compound	method	result
B2 HoMg (100) on cubic Y$_{3}$Al$_{5}$O$_{12}$ (100)	r²SCAN+rVV10	shortest interfacial contact distance 2.10 Å; interface dipole 0.46 eV
hexagonal Ti$_{5}$Si$_{3}$ (10-10) on cubic TiPtSn (110)	r²SCAN+rVV10	shortest interfacial contact distance 2.60 Å; interface dipole -0.76 eV
Pm-3m LuPd(100) on C2/c Y2MoO6(110)	r²SCAN+rVV10	shortest interfacial contact distance 2.08 Å; interface dipole -1.90 eV
orthorhombic Cu$_{2}$GeTe$_{3}$ (010) on orthorhombic RuP$_{2}$ (101)	r²SCAN+rVV10	shortest interfacial contact distance 2.25 Å; interface dipole -0.40 eV
Im-3m Li(100) on I41md TaAs(001)	r²SCAN+rVV10	shortest interfacial contact distance 2.51 Å; contact potential difference Φ(Li) − Φ(TaAs) -1.20 eV
cubic BAs (110) on tetragonal Pb$_{2}$ZrTiO$_{6}$ (100) [perovskite (110)]	r²SCAN+rVV10	shortest interfacial contact distance 1.39 Å
cubic ZrB$_{12}$ (110) on orthorhombic Ca$_{2}$Ga$_{2}$O$_{5}$ (010)	r²SCAN+rVV10	shortest interfacial contact distance 1.38 Å; interface dipole 1.47 eV
413 MAX phase AlTi$_{4}$N$_{3}$ (0001) on orthorhombic Sb$_{2}$Se$_{3}$ (101)	r²SCAN+rVV10	shortest interfacial contact distance 2.41 Å; interface dipole -0.498 eV
hexagonal Zr$_{5}$Ge$_{3}$ (10-10) on tetragonal InGaSb$_{2}$ (100) [zincblende (110)]	r²SCAN+rVV10	shortest interfacial contact distance 2.90 Å; interface dipole -0.43 eV
tetragonal TaP (001) on cubic ScN (100)	r²SCAN+rVV10	shortest interfacial contact distance 2.09 Å
tetragonal NbAs (103) on perovskite YScO$_{3}$ (100)	r²SCAN+rVV10	shortest interfacial contact distance 2.01 Å; interface dipole 1.33 eV
rhombohedral Y$_{2}$C (0001) on columbite MgNb$_{2}$O$_{6}$ (100)	r²SCAN+rVV10	shortest interfacial contact distance 2.10 Å; interface dipole 1.60 eV